DFT results

Calculations on MnFeBO4 (Pnma) with r2SCAN yield a unit cell volume (Z = 4) of 268.8 Å³.
With r²SCAN+rVV10, we obtain for hexagonal WTi₂B₂C₂ (P6̄m2, No. 187) a conventional cell volume of 67.76 Å³ and a number of formula units Z of 1.
With optB86b-vdW, we obtain for monoclinic RuScNOF₆ (Cm, No. 8) a volume of the unit cell (Z = 4) of 624.4 Å³.
With WC, we obtain for tetragonal FeCaO₂ (P4/mmm, No. 123) a unit cell volume of 46.01 Å³, a number of formula units Z of 1 and a volume per atom of 11.50 Å³.
Calculations on cubic Ag₈S (F4̄3m, No. 216) with PBEsol yield a volume of the unit cell of 697.3 Å³ and a number of formula units Z of 4.
Calculations on TiGeO4 (Cmmm) with MACE-MPA-0 (machine-learned potential) yield a unit-cell volume of 122.5 Å³ and a number of atoms in the cell of 12.
With r2SCAN, we obtain for rhombohedral Ir₂Sc₃ (R3̄, No. 148) a volume of the conventional unit cell (hexagonal axes, 45 atoms) of 873.0 Å³ and a volume per atom of 19.40 Å³.
With HSEsol, we obtain for Cs2InSbCl6 (Fm-3m) a conventional cell volume (Z = 4) of 1370 Å³.
Calculations on rhombohedral TlNaI₂ (R3m, No. 160) with r²SCAN+SOC yield a cell volume (hexagonal axes, 12 atoms) of 470.2 Å³.
Calculations on tetragonal CrRh₂Ge (I4/mmm, No. 139) with r2SCAN yield a unit cell volume of 108.8 Å³, a number of formula units Z of 2 and a volume per atom of 13.60 Å³.
Calculations on monoclinic PtPd₃La₆Ge₄ (C2, No. 5) with PBEsol yield a conventional cell volume (Z = 2) of 685.0 Å³.
Calculations on orthorhombic Cs₂Te₃ (Cmc2₁, No. 36) with r²SCAN+rVV10 yield a unit-cell volume of 895.8 Å³ and a number of atoms in the cell of 20.
Calculations on Al2GeSiO7 (Cm) with PBEsol yield a volume of the conventional unit cell of 232.2 Å³ and a number of atoms in the cell of 22.
Calculations on orthorhombic Li₂SrSiTe₄ (I222, No. 23) with r2SCAN yield a unit cell volume (16 atoms) of 484.4 Å³.
With PBE+D3(BJ), we obtain for rhombohedral BiSb₃SeTe₅ (R3m, No. 160) a cell volume (hexagonal axes) of 931.4 Å³ and a number of atoms in the cell of 30.
Calculations on Ba2CuPtF2 (R3m) with r2SCAN yield a unit cell volume (hexagonal axes, Z = 3) of 403.9 Å³ and a volume per atom of 22.44 Å³.
Calculations on monoclinic Mo₃TeS₂Se₃ (Cm, No. 8) with LDA yield a cell volume of 355.3 Å³, a number of formula units Z of 2 and a volume per atom of 19.74 Å³.
With PBEsol, we obtain for IrNi5Cu2 (Immm) a cell volume V of 177.7 Å³ and a number of atoms in the cell of 16.
Calculations on Cr3S4-type Ti₂FeS₄ with r2SCAN yield a volume of the conventional unit cell of 237.0 Å³, a number of atoms in the cell of 14 and a volume per atom of 16.93 Å³.
Calculations on rhombohedral SnTe (R3̄m, No. 166) with rev-vdW-DF2 yield a conventional cell volume (hexagonal axes, Z = 6) of 402.5 Å³.
With r²SCAN+U, we obtain for orthorhombic CuTlO (Pnma, No. 62) a unit cell volume of 239.6 Å³ and a number of atoms in the cell of 12.
With CHGNet 0.3.0 (machine-learned potential), we obtain for trigonal Be₂MgAs₂ (P3̄m1, No. 164) a volume of the unit cell (Z = 1) of 81.03 Å³.
Calculations on trigonal Ru₂W₃NbC₃ (P3m1, No. 156) with r2SCAN yield a unit-cell volume (Z = 1) of 112.8 Å³ and a volume per atom of 12.53 Å³.
With PBEsol, we obtain for tetragonal SnGeAs₂ (I4̄2d, No. 122) a volume of the conventional unit cell of 381.2 Å³, a number of formula units Z of 4 and a volume per atom of 23.82 Å³.